First-principles data

| Formula | Symmetry | System | Theory | Result |
|---|---|---|---|---|
| Ca₃Al₃N₅ | P-1, triclinic | at a temperature of 600 K | r²SCAN | cubic forces at classical thermal displacements percent of harmonic 19; four phonon percent of heat carrying phonons scattering 16; tunnelling percent of conductivity 29 |
| KCr₃Se₃ | P6₃/m, hexagonal | at a temperature of 600 K | r²SCAN | cubic forces at classical thermal displacements percent of harmonic 30; four phonon percent of heat carrying phonons scattering 25; tunnelling percent of conductivity 13 |
| rhombohedral double perovskite lanthanum nickel manganite | - | at a temperature of 600 K | r2SCAN+U | cubic forces at classical thermal displacements percent of harmonic 20; four phonon percent of heat carrying phonons scattering 31; tunnelling percent of conductivity 41 |
| LaYGa₂O₆ | Pmc2₁, orthorhombic | at a temperature of 300 K | r²SCAN | cubic forces at classical thermal displacements percent of harmonic 14; four phonon percent of heat carrying phonons scattering 4; tunnelling percent of conductivity 12 |
| CaH₂P₂O₇ (calcium acid pyrophosphate) | C2/c, monoclinic | at a temperature of 300 K | r²SCAN | cubic forces at classical thermal displacements percent of harmonic 14 |
| Ca₂BiCrO₆ | P2₁/m, monoclinic | at a temperature of 300 K | r2SCAN+U | cubic forces at classical thermal displacements percent of harmonic 16; four phonon percent of heat carrying phonons scattering 13; tunnelling percent of conductivity 15 |
| ZnIn₂TeS₃ | P2/m, monoclinic | at a temperature of 300 K | r2SCAN+rVV10 | cubic forces at classical thermal displacements percent of harmonic 20; four phonon percent of heat carrying phonons scattering 9; tunnelling percent of conductivity 3 |
| Hf₃Ge₂ | P4/mbm, tetragonal | at a temperature of 600 K | r²SCAN | cubic forces at classical thermal displacements percent of harmonic 18; four phonon percent of heat carrying phonons scattering 6; tunnelling percent of conductivity 3 |
| La2Ni2O5 | C2/c | at 300 K | r2SCAN+U | cubic forces at classical thermal displacements percent of harmonic 16; four phonon percent of heat carrying phonons scattering 9; tunnelling percent of conductivity 17 |
| SnP2O7 | P-1 | at 300 K | r²SCAN | cubic forces at classical thermal displacements percent of harmonic 13; four phonon percent of heat carrying phonons scattering 31; tunnelling percent of conductivity 9 |
| BaMg₂Si₂O₇ | C2/c, monoclinic | at a temperature of 600 K | r²SCAN | cubic forces at classical thermal displacements percent of harmonic 20; four phonon percent of heat carrying phonons scattering 27; tunnelling percent of conductivity 65 |
| Ho₂Be₂SiO₇ | P-42₁m, tetragonal | at a temperature of 300 K | r²SCAN | cubic forces at classical thermal displacements percent of harmonic 14; four phonon percent of heat carrying phonons scattering 9; tunnelling percent of conductivity 7 |
| Ba₂HfZrN₄ | P4mm, tetragonal | at a temperature of 600 K | r²SCAN | cubic forces at classical thermal displacements percent of harmonic 20; four phonon percent of heat carrying phonons scattering 18; tunnelling percent of conductivity 11 |
| Ba₂GeO₄ (barium orthogermanate) | Pnma, orthorhombic | at a temperature of 300 K | r²SCAN | cubic forces at classical thermal displacements percent of harmonic 18; four phonon percent of heat carrying phonons scattering 8; tunnelling percent of conductivity 17 |
| Ca2Bi2O2S3 | C2/m | at 300 K | r²SCAN | cubic forces at classical thermal displacements percent of harmonic 19; four phonon percent of heat carrying phonons scattering 11; tunnelling percent of conductivity 13 |
| LiAsF₆ (lithium hexafluoroarsenate) | R-3, rhombohedral | at a temperature of 300 K | r²SCAN | cubic forces at classical thermal displacements percent of harmonic 15; four phonon percent of heat carrying phonons scattering 30; tunnelling percent of conductivity 16 |
| Zr₃Te | I-4, tetragonal | at a temperature of 600 K | r²SCAN | cubic forces at classical thermal displacements percent of harmonic 21; four phonon percent of heat carrying phonons scattering 7; tunnelling percent of conductivity 14 |
| AgCuFe2O4 | P-6m2 | at 600 K | r2SCAN+U | cubic forces at classical thermal displacements percent of harmonic 25; four phonon percent of heat carrying phonons scattering 21; tunnelling percent of conductivity 5 |
| TaMnIrAl | F-43m, cubic | at a temperature of 600 K | r²SCAN | cubic forces at classical thermal displacements percent of harmonic 14; four phonon percent of heat carrying phonons scattering 6; tunnelling percent of conductivity 1 |
| LiInMo₂O₈ (lithium indium molybdate) | C2/c, monoclinic | at a temperature of 300 K | r²SCAN | cubic forces at classical thermal displacements percent of harmonic 14; four phonon percent of heat carrying phonons scattering 6; tunnelling percent of conductivity 13 |
| La₂CoGeO₆ | P2₁/c, monoclinic | at a temperature of 300 K | r2SCAN+U | cubic forces at classical thermal displacements percent of harmonic 14; four phonon percent of heat carrying phonons scattering 5; tunnelling percent of conductivity 11 |
| LaAuO₃ | P2₁/m, monoclinic | at a temperature of 300 K | r²SCAN | cubic forces at classical thermal displacements percent of harmonic 16; four phonon percent of heat carrying phonons scattering 3; tunnelling percent of conductivity 2 |
| CuCrTeO6 | P42nm | at 600 K | r²SCAN | cubic forces at classical thermal displacements percent of harmonic 22; four phonon percent of heat carrying phonons scattering 11; tunnelling percent of conductivity 10 |
| ordered W₀.₅Mo₀.₅ | Fd-3m, cubic | at a temperature of 600 K | r²SCAN | cubic forces at classical thermal displacements percent of harmonic 12; four phonon percent of heat carrying phonons scattering 11; tunnelling percent of conductivity 1 |
| Ca₂PdNbO₆ | P2₁/m, monoclinic | at a temperature of 300 K | r²SCAN | cubic forces at classical thermal displacements percent of harmonic 16; four phonon percent of heat carrying phonons scattering 9; tunnelling percent of conductivity 12 |
| LiBeAs | P4/nmm, tetragonal | at a temperature of 300 K | r²SCAN | cubic forces at classical thermal displacements percent of harmonic 20; four phonon percent of heat carrying phonons scattering 10; tunnelling percent of conductivity 2 |
| CuBe₂GaTe₄ | I-42m, tetragonal | at a temperature of 300 K | r2SCAN+rVV10 | cubic forces at classical thermal displacements percent of harmonic 18; four phonon percent of heat carrying phonons scattering 11; tunnelling percent of conductivity 0.00 |
| CuAl5Se8 | C2 | at 600 K | r²SCAN | cubic forces at classical thermal displacements percent of harmonic 25; four phonon percent of heat carrying phonons scattering 17; tunnelling percent of conductivity 7 |
| Ca2SF2 | P-3m1 | at 600 K | r²SCAN | cubic forces at classical thermal displacements percent of harmonic 27; four phonon percent of heat carrying phonons scattering 19; tunnelling percent of conductivity 14 |
| ZnSnAs₂ (zinc tin arsenide) | R3m, rhombohedral | at a temperature of 300 K | r2SCAN+rVV10 | cubic forces at classical thermal displacements percent of harmonic 18; four phonon percent of heat carrying phonons scattering 12; tunnelling percent of conductivity 0.00 |
| BaYAgS3 | Cmcm | at 600 K | r²SCAN | cubic forces at classical thermal displacements percent of harmonic 29; four phonon percent of heat carrying phonons scattering 21; tunnelling percent of conductivity 17 |
| LuSF | R-3m, rhombohedral | at a temperature of 300 K | r²SCAN | cubic forces at classical thermal displacements percent of harmonic 17; four phonon percent of heat carrying phonons scattering 7; tunnelling percent of conductivity 4 |